[HSE06] RbNa5As2 in Immm, #71: volume of the conventional unit cell = 512.5 Å³, number of formula units Z = 2, volume per atom = 32.03 Å³
[r²SCAN] HfNbSb in I4/mmm, #139: volume of the conventional unit cell (12 atoms) = 250.6 Å³
[vdW-DF-cx] ZrNb2W in P4/mmm: volume of the conventional unit cell = 72.59 Å³, number of atoms in the cell = 4, volume per atom = 18.15 Å³
[vdW-DF] ZrMoGeSi3 in Amm2, #38: volume of the conventional unit cell (12 atoms) = 195.7 Å³, volume per atom = 16.31 Å³
[GGA-PBE] Hf3WCN3 in P4mm: volume of the conventional unit cell (8 atoms) = 92.27 Å³
[GGA-PBEsol] La2AuHgSi2 in P-6m2: volume of the conventional unit cell (6 atoms) = 140.3 Å³
[r²SCAN] LaRuSbO6 in P312, #149: volume of the conventional unit cell (Z = 1) = 124.7 Å³
[BLYP] Pb6Se5Te in C2/m, #12: volume of the conventional unit cell = 794.6 Å³, number of atoms in the cell = 24
[LDA] GeIn2Te4 in R-3m: volume of the conventional unit cell (hexagonal axes, Z = 3) = 586.0 Å³
[HSE06] TaRu5Si4 in P4/mmm, #123: volume of the conventional unit cell (Z = 1) = 128.4 Å³
[GGA-PBEsol] AgPS in Pnma, #62: volume of the conventional unit cell = 240.8 Å³, number of atoms in the cell = 12
[r²SCAN+rVV10] MgAgAs-type LuPtSb: volume of the conventional unit cell (Z = 4) = 270.4 Å³, volume per atom = 22.53 Å³
[GFN1-xTB (tight binding)] AlB5N6 in P3m1: volume of the conventional unit cell (Z = 1) = 81.14 Å³, volume per atom = 6.762 Å³
[GGA-PBEsol] Co13Pt3 in P-6m2, #187: volume of the conventional unit cell (Z = 1) = 182.4 Å³, volume per atom = 11.40 Å³
[r²SCAN+rVV10] C11H9N5O in P21: volume of the conventional unit cell (52 atoms) = 487.8 Å³
[r²SCAN+rVV10] LaCuMgS3 in Cmcm, #63: volume of the conventional unit cell = 457.4 Å³, number of atoms in the cell = 24
[LDA] ScAs in F-43m, #216: volume of the conventional unit cell (8 atoms) = 214.3 Å³
[LDA] Bi2SnTe in I-42d, #122: volume of the conventional unit cell (16 atoms) = 634.9 Å³
[r²SCAN] MgGeWO6 in P-31c, #163: volume of the conventional unit cell = 193.3 Å³, number of atoms in the cell = 18, volume per atom = 10.74 Å³
[GGA-PBEsol] TiVMnFe in P4mm, #99: volume of the conventional unit cell (Z = 1) = 47.64 Å³
[PET-MAD-S 1.6 (machine-learned potential)] Sn7S6Se in R-3, #148: volume of the conventional unit cell (hexagonal axes, Z = 3) = 1061 Å³, volume per atom = 25.25 Å³
[MACE-MPA-0 (machine-learned potential)] Ba2SrPbPt2O6 in Cm, #8: volume of the conventional unit cell (Z = 2) = 412.6 Å³
[HSEsol] cubic AlSb: volume of the conventional unit cell = 230.5 Å³, number of formula units Z = 4
[r²SCAN] AgBiCr2O8 in I-4, #82: volume of the conventional unit cell = 298.8 Å³, number of atoms in the cell = 24
[r²SCAN+rVV10] Fe4ZnGaN2 in P-6m2: volume of the conventional unit cell = 84.76 Å³, number of atoms in the cell = 8, volume per atom = 10.59 Å³
[GGA-PBE] AgNiF3 in P63/mmc, #194: volume of the conventional unit cell (10 atoms) = 138.8 Å³
[r²SCAN+U] cubic perovskite SrNiO3: volume of the conventional unit cell = 56.30 Å³, number of formula units Z = 1, volume per atom = 11.26 Å³
[r²SCAN+rVV10] C14H14O6 in P-1, #2: volume of the conventional unit cell (Z = 2) = 604.5 Å³
[r²SCAN] Mg8Pd9Sn8 in F-43m, #216: volume of the conventional unit cell (Z = 4) = 2013 Å³
[EAM (force field)] Ni3Cu in Pmmn, #59: volume of the conventional unit cell = 90.05 Å³, number of atoms in the cell = 8
[GGA-PBEsol] HfZrN2 in Pmmn: volume of the conventional unit cell (8 atoms) = 92.67 Å³, volume per atom = 11.58 Å³
[r²SCAN] WIr8Tl in I4/mmm, #139: volume of the conventional unit cell (Z = 4) = 640.0 Å³, volume per atom = 16.00 Å³